compound	symmetry	functional	result
Ir₂Cu₃	#12	PET-MAD-S 1.6 (machine-learned potential)	conventional cell volume (10 atoms) 129.0 Å³
AlNiCu	#107	DFT (PBEsol)	conventional cell volume (6 atoms) 70.31 Å³
TiMo₁₅	#221	hybrid DFT (HSE06)	cell volume V (16 atoms) 246.1 Å³; volume per atom 15.38 Å³
Li2PNO2	Cmc21	revPBE+D3(BJ)	unit cell volume (Z = 4) 225.8 Å³; volume per atom 9.410 Å³
W2Al2SO7	Imm2	DFT (PBEsol)	volume of the unit cell (24 atoms) 266.0 Å³
thiospinel CoRh₂S₄	-	DFT (r2SCAN)	volume of the conventional unit cell 947.5 Å³; number of formula units Z 8
Ge₅Te₇	#12	DFT (r2SCAN)	cell volume (24 atoms) 676.3 Å³; volume per atom 28.18 Å³
neighborite (NaMgF₃)	-	SevenNet-l3i5 (machine-learned potential)	unit-cell volume (Z = 4) 233.9 Å³
AsSeF	#186	DFT (PBEsol)	volume of the conventional unit cell (Z = 2) 116.2 Å³
SrMg2Ir2B	P4/mmm	DFT (r2SCAN)	unit cell volume (Z = 1) 111.8 Å³
ScSnSe₃	#148	r²SCAN+rVV10	volume of the unit cell (hexagonal axes) 820.5 Å³; number of atoms in the cell 30
TbPd2Ge2	I4/mmm	DFT (r2SCAN)	cell volume (10 atoms) 183.0 Å³; volume per atom 18.30 Å³